Computed values

Formula  Symmetry  Theory  Remark  Total magnetic moment per formula unit [μB]
Li2GeTcO5  P4/nmm  r2SCAN+rVV10  -  0.00
hafnium(IV) telluride  R3̄m, rhombohedral  rev-vdW-DF2  -  0.00
AlB₄Fe₂  Immm, orthorhombic  r²SCAN  -  0.00
BaPd₂Zn₃  P6/mmm, hexagonal  r2SCAN+rVV10  -  0.00
In₁₁Sr₃  Immm, orthorhombic  r²SCAN  -  0.00
Sc5Rh4Si6  Immm  r2SCAN+rVV10  -  0.00
Co₈Pt  Cmcm, orthorhombic  r2SCAN+rVV10  -  14.75
AuCo₆Fe₄Zr  P4/mmm, tetragonal  GGA-PBE  -  19.23
alpha-thorium dicarbide  C2/c, monoclinic  r²SCAN  -  0.00
Cu8Co  I4/mmm  r²SCAN  other calculations of this phase find no net moment  1.83
O₇Pb₂Si₂Zn  Fddd, orthorhombic  r²SCAN  -  0.00
cadmium indium selenide  P3m1, trigonal  HSE06+D3  -  0.00
CoGeNi  P3m1, trigonal  WC  -  0.42
La2Y4Ge3O2  I4/mmm  r²SCAN  -  1.28
L10 MnNi  -  optB88-vdW  -  0.00
Cs₂IO₆Y  Fm3̄m, cubic  GGA-PBE  -  0.00